DFT results

With DFT-r2SCAN, we obtain for In2TiWB4O6N4 (P312) a volume of the conventional unit cell of 283.1 Å³ and a number of atoms in the cell of 18.

With PET-OMat-S+D3(BJ) (machine-learned potential), we obtain for orthorhombic CaCdZn2O4 (calcium cadmium zinc oxide) (Amm2, No. 38) a conventional cell volume of 241.3 Å³ and a number of atoms in the cell of 16.